r²SCAN+rVV10 predicts that amorphous Sb34Te66 (remark: a learned potential made the glass) has a S_vib(300 K) of 6.15 k_B per atom and a zero-point vibrational energy (ZPVE) of 16.4 meV per atom.
r²SCAN+rVV10 predicts that a-Ge–Se–S (16 at.% Ge, 54 at.% Se and 30 at.% S) (remark: a learned potential made the glass) has a S_vib(300 K) of 4.63 k_B per atom and a zero-point vibrational energy (ZPVE) of 32.5 meV per atom.